- Y2PtGa3 (Fmmm, no. 69): r2SCAN meta-GGA N(EF) 0.39 per eV per atom
- YSc4S4 (C2/m): r2SCAN meta-GGA N(EF) 0.56 per eV per atom
- MgPd4Al3 (P4/mmm, no. 123): r2SCAN meta-GGA N(EF) 0.32 per eV per atom
- La2RuAu (P4/mmm, no. 123): r2SCAN meta-GGA N(EF) 0.76 per eV per atom
- Ti3Te4 (C2/m): r2SCAN+rVV10 N(EF) 0.54 per eV per atom
- Ba2AgGe (P2_1/m, no. 11): r2SCAN meta-GGA N(EF) 0.69 per eV per atom
- Sc3Cu4Si4 (Immm, no. 71): r2SCAN meta-GGA N(EF) 0.39 per eV per atom
- YMoRu (Imma, no. 74): r2SCAN meta-GGA N(EF) 0.87 per eV per atom